Computed values

Task: estimate the DFT-PBEsol result for LiAu2BiCl6 (R-3) (remark: doubtful).
Answer: hole effective mass mh* harmonically averaged over directions 1.647 m₀

Q: What does r2SCAN+rVV10 give for K5AgO2Se (P4/mmm) (+2% uniaxial strain along [001], other dimensions held) (remark: doubtful)?
A: The hole effective mass mh* harmonically averaged over directions is 2.327 m₀.

Task: estimate the HSE06+D3 result for CB4Cl6O (No. 160) (+4.5% [11-20]/[0001] shear strain) (remark: doubtful).
Answer: hole effective mass mh* harmonically averaged over directions 4.209 m₀

Q: What does DFT (LDA) give for zirconium germanate (No. 109)?
A: The hole effective mass mh* harmonically averaged over directions is 1.703 m₀.

Q: What does DFT-r2SCAN give for zinc-blende beryllium selenide (No. 216) (-1% (111) biaxial strain)?
A: The hole effective mass mh* harmonically averaged over directions is 0.372 m₀, the strain energy Es is 2.220 meV per atom and the average of the two in-plane principal stresses (tension taken as positive) is -2.023 GPa.

Task: estimate the DFT-HSE06 result for Cs2PdHg2Cl8 (No. 12) (same cell size and shape as Rb2PdHg2Cl8) (remark: doubtful).
Answer: hole effective mass mh* harmonically averaged over directions 3.610 m₀

Q: What does DFT-r2SCAN give for Cu3Bi3Te5Se (Cm)?
A: The hole effective mass mh* harmonically averaged over directions is 0.150 m₀.

Q: What does r2SCAN+rVV10 give for Pb4HgS2Se3 (No. 160)?
A: The hole effective mass mh* harmonically averaged over directions is 0.294 m₀.

Task: estimate the OFR2 result for Sr2ScBiSn2O9 (Cmmm).
Answer: hole effective mass mh* harmonically averaged over directions 1.363 m₀

Task: estimate the r2SCAN+D3(BJ)-ATM result for RbB2NbO6 (No. 148) (remark: doubtful).
Answer: hole effective mass mh* harmonically averaged over directions 1.887 m₀

Task: estimate the TASK result for Co4As4SeS3 (R3).
Answer: hole effective mass mh* harmonically averaged over directions 0.485 m₀

Task: estimate the r2SCAN+D3(BJ) result for C18H4Cl4As4S4 (P-1) (-1.5% uniaxial strain along [001]) (remark: doubtful).
Answer: hole effective mass mh* harmonically averaged over directions 2.392 m₀